Simulation summary

r²SCAN run on AlSi4C4N in Pmc21 finished: V/N = 10.4 Å³ per atom